Computed values

Al1 Ir5 Sc6 (Immm, orthorhombic) by r²SCAN => conventional cell volume 406.1 Å³, number of atoms in the cell 24
In4Al2N3P3 (P3m1) by r²SCAN => conventional cell volume 222.6 Å³, number of atoms in the cell 12
Ge4 Li1 Mn6 Sb2 (P6/mmm, hexagonal) by r²SCAN => conventional cell volume (13 atoms) 213.2 Å³
Nb2 Pb1 S4 Sn1 (P3m1, trigonal) by r2SCAN+rVV10 => conventional cell volume 341.4 Å³, number of atoms in the cell 16
K1 Na2 Sb1 (Fm-3m, cubic) by r²SCAN => conventional cell volume (16 atoms) 463.2 Å³, volume per atom 28.95 Å³
FeCoSn2 (P2/m) by GGA-PBEsol => conventional cell volume 201.1 Å³, number of atoms in the cell 12, volume per atom 16.76 Å³
cubic Li3Bi by RPBE => conventional cell volume (16 atoms) 320.6 Å³
Na5SnP3 (P21/c) by r²SCAN => conventional cell volume (Z = 4) 816.8 Å³
Ge3 Nb2 Ti2 (R-3m, rhombohedral) by GGA-PBEsol => conventional cell volume (hexagonal axes) 367.5 Å³, number of atoms in the cell 21
Al2 Sn1 Zn3 Zr2 (F222, orthorhombic) by r²SCAN => conventional cell volume 1116 Å³, number of atoms in the cell 64
ZnSe (P42/mnm) by GGA-PBEsol => conventional cell volume 188.4 Å³, number of formula units Z 4
Ge1 Hf1 N4 Sn2 (Cm, monoclinic) by PET-OMat-S (machine-learned potential) => conventional cell volume (Z = 2) 254.0 Å³
Ag1 Nb2 (P4/nmm, tetragonal) by MS-PBEl => conventional cell volume (Z = 2) 105.8 Å³
Bi1 O1 Pb4 Sb1 (I4mm, tetragonal) by AM05 => conventional cell volume 397.7 Å³, number of atoms in the cell 14
Ge6 Pb3 Sn7 (Pm, monoclinic) by HISS => conventional cell volume (Z = 1) 490.4 Å³
Pb4 S1 Se2 Te1 (P2_1/m, monoclinic) by r²SCAN => conventional cell volume 480.2 Å³, number of formula units Z 2